Calculated properties

| compound | symmetry | theory | remark | total spin moment [μB/formula unit] |
|---|---|---|---|---|
| tetragonal perovskite SrRuO₃ | I4/mcm | GGA-PBEsol | - | 1.72 |
| tetragonal Cs₄SbBr | P4/mmm | r²SCAN+rVV10 | - | 0.00 |
| Eu2HfN3 | P-3m1 | r²SCAN | the magnetic order is undecided | 13.00 |
| Fe2Ni | I4/mmm | r²SCAN | - | 6.22 |